Computed values

According to r2SCAN+rVV10, the (10-10) face of Y$_3$NiGa$_3$Si$_2$ [P-62m] (film thickness 11.8 Å) has a density of states N(E) averaged over approximately E$_F$ ± 0.2 eV of 0.297 states/eV per atom.

At the PBEsol+SOC level, ZrIrCo$_4$ [F-43m] (+0.5% [001] uniaxial strain) shows a density of states N(E) averaged over approximately E$_F$ ± 0.2 eV of 1.276 states/eV per atom, a largest local spin magnetic moment μ$_{spin}$ of 1.428 μB and a maximum on-site orbital magnetic moment (absolute value) of 0.100 μB.

According to r²SCAN, WTi2S6 [P-6m2] has a density of states N(E) averaged over approximately E$_F$ ± 0.2 eV of 0.293 states/eV per atom.

According to GGA-PBEsol, B19 MoRh (shear strain of +3% between the [100] and [001] directions) has a density of states N(E) averaged over approximately E$_F$ ± 0.2 eV of 0.754 states/eV per atom, a ⟨v$_F$⟩ of 5.057 10⁵ m/s, an energy relative to the unstrained structure of 5.342 meV atom⁻¹ and a shear stress τ of 4.026 GPa.